Calculated properties

Y8AsP3Sb4 [I4/mmm]; PET-OMat-S (machine-learned potential); volume of the unit cell 854.2 Å³; number of formula units Z 2
NbRuMo4 [Cmmm]; HISS; volume of the unit cell 184.2 Å³; number of formula units Z 2; volume per atom 15.35 Å³
SnSi3CGe3 [Cm]; PET-MAD-S 1.6 (machine-learned potential); unit cell volume 314.3 Å³; number of atoms in the cell 16
ordered In0.75Ga0.25N [R-3m]; r²SCAN; unit cell volume (hexagonal axes) 284.5 Å³; number of atoms in the cell 24
caesium lead chloride [R-3c]; r²SCAN; cell volume V (hexagonal axes) 1072 Å³; number of formula units Z 6; volume per atom 35.72 Å³
Ti5Se8 [C2/m]; r2SCAN+rVV10; volume of the conventional unit cell (Z = 2) 535.3 Å³; volume per atom 20.59 Å³
ordered In0.25Al0.75Sb [Pmm2]; PBE; volume of the conventional unit cell 253.2 Å³; number of atoms in the cell 8
CaPdSb [P-6m2]; r²SCAN; cell volume V 70.14 Å³; number of formula units Z 1
CuAu-ordered InGaP2; PET-MAD-S 1.6 (machine-learned potential); unit cell volume 91.47 Å³; number of formula units Z 1; volume per atom 22.87 Å³
C4H6N2S3 [P21/c]; r2SCAN+D3(BJ) (remark: doubtful: the cell isn't fully relaxed); cell volume V (120 atoms) 1458 Å³
Hf3Mo [Immm]; r²SCAN; volume of the unit cell (8 atoms) 163.0 Å³
TiZr8 [P6/mmm]; r²SCAN; unit cell volume 201.3 Å³; number of formula units Z 1; volume per atom 22.37 Å³
MoF4 [Fdd2]; r2SCAN+U; conventional cell volume (40 atoms) 566.4 Å³
GeTe3 [P4/mmm]; SevenNet-0 (machine-learned potential); unit cell volume (4 atoms) 120.1 Å³
ordered Sn0.5Ge1.5HfN4 [Pm]; PET-MAD-S 1.6 (machine-learned potential); unit-cell volume (14 atoms) 202.8 Å³
skutterudite Sn3Ir2S3; r2SCAN+rVV10; volume of the conventional unit cell (hexagonal axes) 1993 Å³; number of atoms in the cell 96
Sr2PtAl [Amm2]; r²SCAN; unit cell volume 239.9 Å³; number of atoms in the cell 8; volume per atom 29.99 Å³
Cs3OI [Pm-3m]; r²SCAN; volume of the conventional unit cell 202.2 Å³; number of atoms in the cell 5
ScCl2Br [C2/m]; PET-OMAD-S+D3(BJ) (machine-learned potential); volume of the unit cell 406.1 Å³; number of atoms in the cell 16
Ba2Bi2Te5 [P-3m1]; rVV10; conventional cell volume 361.8 Å³; number of formula units Z 1
Cs2YLuS4 [P-3m1]; LDA; unit-cell volume (Z = 1) 210.6 Å³
NbW6Mo3 [P21/m]; r²SCAN; volume of the unit cell (Z = 2) 320.0 Å³
CaAl3GeS5 [P-3m1]; r²SCAN; unit-cell volume 454.8 Å³; number of formula units Z 2
Ta2W3CrC6 [Cm]; PBEsol; cell volume 247.7 Å³; number of formula units Z 2; volume per atom 10.32 Å³
Hf5Sb4 [I4/m]; PBEsol; volume of the conventional unit cell (18 atoms) 431.1 Å³
MoWCoNi4Cu [I4mm]; PBEsol; cell volume (32 atoms) 374.4 Å³
Sr2HfNbO6 [P4/mmm]; LDA; unit cell volume (10 atoms) 130.6 Å³
Cu6SiO8 [F-43m]; SevenNet-0 (machine-learned potential); conventional cell volume 860.7 Å³; number of formula units Z 4; volume per atom 14.34 Å³
WCo8 [I4/mmm]; PBEsol; unit cell volume (18 atoms) 193.9 Å³; volume per atom 10.77 Å³
Na3AlSiSe [Ima2]; PBEsol; volume of the unit cell 588.4 Å³; number of formula units Z 4
HfAg3S4 [P-43m]; HSE06; unit cell volume (Z = 1) 234.6 Å³; volume per atom 29.32 Å³
ScAl4B [P6/mmm]; r²SCAN; volume of the unit cell 186.6 Å³; number of formula units Z 2